Task: estimate the DFT (r2SCAN) result for tetragonal LaRhAuGe₂ in P4/nmm.
Answer: field gradient Vzz (La) 2.72 ×10²¹ V/m², field gradient's asymmetry (La) 0.00, quadrupole coupling size (La) 13.5 MHz and highest NQR line (La) 2.90 MHz

Task: estimate the DFT (r2SCAN) result for rhombohedral CsPt(PO₄)₂ in R3̄.
Answer: field gradient Vzz (Cs) 4.90 ×10²¹ V/m², field gradient's asymmetry (Cs) 0.00, quadrupole coupling size (Cs) 0.406 MHz, highest NQR line (Cs) 0.087 MHz, field gradient Vzz (P) -4.36 ×10²¹ V/m² and field gradient's asymmetry (P) 0.00

Task: estimate the DFT (r2SCAN) result for tetragonal CeAgAsO in P4/nmm.
Answer: field gradient Vzz (O) 0.27 ×10²¹ V/m², field gradient's asymmetry (O) 0.00, quadrupole coupling size (O) 0.170 MHz and highest NQR line (O) 0.051 MHz

Q: What does DFT (r2SCAN) give for monoclinic Nb₂V₄Co₃C₃ in C2/c?
A: The field gradient Vzz (Nb) is 3.49 ×10²¹ V/m², the field gradient's asymmetry (Nb) is 0.43, the quadrupole coupling size (Nb) is 27.0 MHz and the highest NQR line (Nb) is 4.43 MHz.

Q: What does DFT (r2SCAN) give for La2Mg4NiAg in Amm2?
A: The field gradient Vzz (Ni) is 8.21 ×10²¹ V/m², the field gradient's asymmetry (Ni) is 0.03, the quadrupole coupling size (Ni) is 32.1 MHz, the highest NQR line (Ni) is 16.1 MHz, the field gradient Vzz (Ag) is 13.6 ×10²¹ V/m² and the field gradient's asymmetry (Ag) is 0.25.

Q: What does DFT (r2SCAN) give for monoclinic Y₈IrPd₂ in C2/m?
A: The field gradient Vzz (Pd) is -9.03 ×10²¹ V/m², the field gradient's asymmetry (Pd) is 0.43, the quadrupole coupling size (Pd) is 144 MHz and the highest NQR line (Pd) is 41.8 MHz.

Task: estimate the DFT (r2SCAN) result for orthorhombic Mg₂GaPN₄ in Pmn2₁.
Answer: field gradient Vzz (Mg) -1.40 ×10²¹ V/m², field gradient's asymmetry (Mg) 0.35, quadrupole coupling size (Mg) 6.72 MHz, highest NQR line (Mg) 1.97 MHz, field gradient Vzz (Ga) -3.30 ×10²¹ V/m² and field gradient's asymmetry (Ga) 0.99

Q: What does DFT (r2SCAN) give for SrGa3Sn in Imm2?
A: The field gradient Vzz (Sr) is -1.47 ×10²¹ V/m², the field gradient's asymmetry (Sr) is 0.09, the quadrupole coupling size (Sr) is 10.8 MHz, the highest NQR line (Sr) is 1.80 MHz, the field gradient Vzz (Sn) is 3.23 ×10²¹ V/m² and the field gradient's asymmetry (Sn) is 0.14.